DFT results

Calculations on Al3Fe2Mn [P4/mmm] with r2SCAN+SOC yield a net moment of 0.55 μB per atom. With hybrid DFT (HSE06), we obtain for Cs2(OH)I [P21/m] a computed band gap of 4.68 eV. With DFT (r2SCAN), we obtain for AlPt3 [I4/mcm] a highest mode slope of 1.8 cm-1/GPa, a highest mode Gruneisen parameter of 1.40, a least Gruneisen parameter of modes from 50 cm-1 of -0.1 and a bulk modulus of 239 GPa. With DFT (r2SCAN), we obtain for ScLiAs2O7 [C2] a refractive indices for light polarised (along b) of 1.782, a refractive indices for light polarised (at θ = 67° from z and φ = 0° from x) of 1.791 and a refractive indices for light polarised (at θ = 23° from z and φ = 180° from x) of 1.802. With DD-r2SCANH+SOC, we obtain for In2GaAl2N5 [I-4m2] a computed band gap of 2.57 eV. Calculations on hole transport in MoBa3O6 [C2/m] with r2SCAN + spin-orbit coupling yield a Seebeck coefficient at 300 K (doping 1e+18 per cm³) of 582 μV/K, a Seebeck coefficient at 300 K (doping 1e+19 per cm³) of 384 μV/K, a Seebeck coefficient at 300 K (doping 1e+20 per cm³) of 196 μV/K and a Seebeck coefficient at 300 K (doping 1e+21 per cm³) of 75 μV/K. Calculations on AcBr2F [R3m] with r2SCAN+rVV10 yield an energy of formation of -3.13 eV per atom. With r2SCAN+rVV10, we obtain for ordered CsTe0.5S0.5 [Pnma] a field gradient Vzz (Cs) of -6.66 ×10²¹ V/m², a field gradient's asymmetry (Cs) of 0.90, a quadrupole coupling size (Cs) of 0.552 MHz, a highest NQR line (Cs) of 0.108 MHz, a field gradient Vzz (Te) of 98.8 ×10²¹ V/m² and a field gradient's asymmetry (Te) of 0.00. With DFT (r2SCAN), we obtain for Au3Pd4 [Immm] an electrons per atom (filled shells, Pd 4d) of 9.4, a band centre from the Fermi level (filled shells, Pd 4d) of -2.04 eV, an electrons per atom (filled shells, Au 5d) of 9.7 and a band centre from the Fermi level (filled shells, Au 5d) of -3.88 eV. With r2SCAN+rVV10 with HSE06 band edges, we obtain for beryllium telluride (110) (F-43m) on top of Ba4Sb2O(001) (I4/mmm) a valence offset (film less substrate) of -0.873 eV and a conduction offset (film less substrate) of 0.554 eV. With DFT (r2SCAN), we obtain for a neutral Cu vacancy in Cu2FeGeS4 [I-42m] (Cu-rich) a unrelaxed formation energy of 0.85 eV. With r2SCAN+rVV10, we obtain for IrSnPtS5 [P-1] a density of 6.65 g/cm³ and a cohesive energy of 4.51 eV/atom. With DFT (r2SCAN), we obtain for CuBSeS [I212121] a mean electron mass of 0.44 electron masses. Calculations on the ZnPd2Si (101) surface [P21] with DFT (r2SCAN) yield a surface energy of 1.26 J/m². Calculations on a v_{Cd} center in ordered Mg0.5Cd0.5Te0.5Se0.5 [R3m] (optimal growth conditions for forming the defect) with r2SCAN+rVV10 with HSE06 band edges (remark: further charges may be stable) yield a formation energy with Fermi level at valence band top (charge +2) of 1.73 eV, a formation energy with Fermi level at valence band top (charge -1) of 1.83 eV and a formation energy with Fermi level at valence band top (charge -2) of 2.90 eV. With DFT (PBEsol), we obtain for pseudobrookite-type Ti2CoO5 a net moment of 0.00 μB per atom.